Computed values

Calculations on HgMg3S2Te2 (P3m1) with SevenNet-l3i5 (machine-learned potential) yield a unit cell volume of 234.2 Å³ and a number of formula units Z of 1. With PBE, we obtain for GeScGaS4 (I-4m2) a unit cell volume of 279.8 Å³ and a number of formula units Z of 2. With r2SCAN, we obtain for La₆PdRh₄ (I4̄2m) a unit cell volume of 562.8 Å³, a number of atoms in the cell of 22 and a volume per atom of 25.58 Å³. With LDA, we obtain for TiPtSe4 (C2/m) a unit cell volume (12 atoms) of 242.2 Å³.